| Crystal | Space group | Theory | Result |
|---|---|---|---|
| orthorhombic LaNi2Ga | #51 | r2SCAN | La 5d projected DOS at the Fermi level (states/eV per La atom) 0.55; La 4f projected DOS at the Fermi level (states/eV per La atom) 0.066; Ni 3d projected DOS at the Fermi level (states/eV per Ni atom) 0.38; Ga 4s projected DOS at the Fermi level (states/eV per Ga atom) 0.029; Ga 4p projected DOS at the Fermi level (states/eV per Ga atom) 0.32 |
| trigonal V2W4Mo3 | #164 | r2SCAN | V 3d projected DOS at the Fermi level (states/eV per V atom) 0.54; W 5d projected DOS at the Fermi level (states/eV per W atom) 0.29; Mo 4d projected DOS at the Fermi level (states/eV per Mo atom) 0.32 |
| rhombohedral Sc2CoZn3 | #166 | r2SCAN | Sc 3d projected DOS at the Fermi level (states/eV per Sc atom) 0.85; Co 3d projected DOS at the Fermi level (states/eV per Co atom) 0.41; Zn 3d projected DOS at the Fermi level (states/eV per Zn atom) 0.012 |
| NbMo2Te6 | C2/m | r2SCAN+rVV10 | Nb 4d projected DOS at the Fermi level (states/eV per Nb atom) 0.086; Mo 4d projected DOS at the Fermi level (states/eV per Mo atom) 0.11; Te 5s projected DOS at the Fermi level (states/eV per Te atom) 0.001; Te 5p projected DOS at the Fermi level (states/eV per Te atom) 0.034 |
| monoclinic Y2Pd2Ag3 | #12 | r2SCAN | Y 4d projected DOS at the Fermi level (states/eV per Y atom) 0.65; Pd 4d projected DOS at the Fermi level (states/eV per Pd atom) 0.13; Ag 4d projected DOS at the Fermi level (states/eV per Ag atom) 0.033 |
| Ca3Ga2Sn4 | C2/m | r2SCAN | Ca 3d projected DOS at the Fermi level (states/eV per Ca atom) 0.14; Ga 4s projected DOS at the Fermi level (states/eV per Ga atom) 0.096; Ga 4p projected DOS at the Fermi level (states/eV per Ga atom) 0.12; Sn 5s projected DOS at the Fermi level (states/eV per Sn atom) 0.034; Sn 5p projected DOS at the Fermi level (states/eV per Sn atom) 0.18 |
| tetragonal Y4AgIn | #123 | r2SCAN | Y 4d projected DOS at the Fermi level (states/eV per Y atom) 0.74; Ag 4d projected DOS at the Fermi level (states/eV per Ag atom) 0.058; In 5s projected DOS at the Fermi level (states/eV per In atom) 0.030; In 5p projected DOS at the Fermi level (states/eV per In atom) 0.33 |
| monoclinic Zr6Co2N | #14 | r2SCAN | Zr 4d projected DOS at the Fermi level (states/eV per Zr atom) 0.73; Co 3d projected DOS at the Fermi level (states/eV per Co atom) 0.60; N 2p projected DOS at the Fermi level (states/eV per N atom) 0.053 |
| orthorhombic SmPdGa | #62 | r2SCAN | Sm 5d projected DOS at the Fermi level (states/eV per Sm atom) 0.66; Pd 4d projected DOS at the Fermi level (states/eV per Pd atom) 0.17; Ga 4s projected DOS at the Fermi level (states/eV per Ga atom) 0.041; Ga 4p projected DOS at the Fermi level (states/eV per Ga atom) 0.66 |
| rhombohedral Ca3MnSc3Se8 | #166 | r2SCAN | Ca 3d projected DOS at the Fermi level (states/eV per Ca atom) 0.22; Mn 3d projected DOS at the Fermi level (states/eV per Mn atom) 0.044; Sc 3d projected DOS at the Fermi level (states/eV per Sc atom) 0.84; Se 4p projected DOS at the Fermi level (states/eV per Se atom) 0.025 |
| orthorhombic Ba6GaSi2 | #71 | r2SCAN | Ba 5d projected DOS at the Fermi level (states/eV per Ba atom) 0.17; Ga 4s projected DOS at the Fermi level (states/eV per Ga atom) 0.006; Ga 4p projected DOS at the Fermi level (states/eV per Ga atom) 0.63; Si 3p projected DOS at the Fermi level (states/eV per Si atom) 0.19 |
| trigonal Ti6Pb2O | #164 | r2SCAN | Ti 3d projected DOS at the Fermi level (states/eV per Ti atom) 1.03; Pb 6s projected DOS at the Fermi level (states/eV per Pb atom) 0.010; Pb 6p projected DOS at the Fermi level (states/eV per Pb atom) 0.13; O 2p projected DOS at the Fermi level (states/eV per O atom) 0.052 |
| Sr2CuIn3 | Fmmm | r2SCAN | Sr 4d projected DOS at the Fermi level (states/eV per Sr atom) 0.46; Cu 3d projected DOS at the Fermi level (states/eV per Cu atom) 0.13; In 5s projected DOS at the Fermi level (states/eV per In atom) 0.021; In 5p projected DOS at the Fermi level (states/eV per In atom) 0.59 |
| Ba2In3Sn4 | Cmce | r2SCAN | Ba 5d projected DOS at the Fermi level (states/eV per Ba atom) 0.31; In 5s projected DOS at the Fermi level (states/eV per In atom) 0.071; In 5p projected DOS at the Fermi level (states/eV per In atom) 0.14; Sn 5s projected DOS at the Fermi level (states/eV per Sn atom) 0.060; Sn 5p projected DOS at the Fermi level (states/eV per Sn atom) 0.53 |
| TiTa3S6 | P6322 | r2SCAN | Ti 3d projected DOS at the Fermi level (states/eV per Ti atom) 0.55; Ta 5d projected DOS at the Fermi level (states/eV per Ta atom) 0.047; S 3p projected DOS at the Fermi level (states/eV per S atom) 0.008 |
| monoclinic Mg(NO3)3 | #9 | r2SCAN | N 2p projected DOS at the Fermi level (states/eV per N atom) 0.002; O 2p projected DOS at the Fermi level (states/eV per O atom) 0.65 |
| tetragonal NdNi2Sb2 | #139 | r2SCAN | Nd 5d projected DOS at the Fermi level (states/eV per Nd atom) 0.45; Ni 3d projected DOS at the Fermi level (states/eV per Ni atom) 0.37; Sb 5s projected DOS at the Fermi level (states/eV per Sb atom) 0.020; Sb 5p projected DOS at the Fermi level (states/eV per Sb atom) 0.19 |
| trigonal Ti10Sn6B | #162 | r2SCAN | Ti 3d projected DOS at the Fermi level (states/eV per Ti atom) 1.11; Sn 5s projected DOS at the Fermi level (states/eV per Sn atom) 0.004; Sn 5p projected DOS at the Fermi level (states/eV per Sn atom) 0.088; B 2p projected DOS at the Fermi level (states/eV per B atom) 0.15 |
| orthorhombic HfRh6Ga5 | #65 | r2SCAN | Hf 5d projected DOS at the Fermi level (states/eV per Hf atom) 0.22; Rh 4d projected DOS at the Fermi level (states/eV per Rh atom) 0.32; Ga 4s projected DOS at the Fermi level (states/eV per Ga atom) 0.031; Ga 4p projected DOS at the Fermi level (states/eV per Ga atom) 0.14 |
| tetragonal Ag2BiGeTe4 | #121 | r2SCAN+rVV10 | Ag 4d projected DOS at the Fermi level (states/eV per Ag atom) 0.018; Bi 6s projected DOS at the Fermi level (states/eV per Bi atom) 0.025; Bi 6p projected DOS at the Fermi level (states/eV per Bi atom) 0.98; Ge 4s projected DOS at the Fermi level (states/eV per Ge atom) 0.14; Ge 4p projected DOS at the Fermi level (states/eV per Ge atom) 0.23; Te 5s projected DOS at the Fermi level (states/eV per Te atom) 0.034 |
| tetragonal Ti8PdAu3 | #123 | r2SCAN | Ti 3d projected DOS at the Fermi level (states/eV per Ti atom) 0.55; Pd 4d projected DOS at the Fermi level (states/eV per Pd atom) 0.30; Au 5d projected DOS at the Fermi level (states/eV per Au atom) 0.085 |
| La2Ag | I4/mcm | r2SCAN | La 5d projected DOS at the Fermi level (states/eV per La atom) 1.37; La 4f projected DOS at the Fermi level (states/eV per La atom) 0.12; Ag 4d projected DOS at the Fermi level (states/eV per Ag atom) 0.044 |
| rhombohedral MgIr3Si7 | #167 | r2SCAN | Ir 5d projected DOS at the Fermi level (states/eV per Ir atom) 0.17; Si 3p projected DOS at the Fermi level (states/eV per Si atom) 0.22 |
| tetragonal MgV4Ir5 | #123 | r2SCAN | V 3d projected DOS at the Fermi level (states/eV per V atom) 1.06; Ir 5d projected DOS at the Fermi level (states/eV per Ir atom) 0.37 |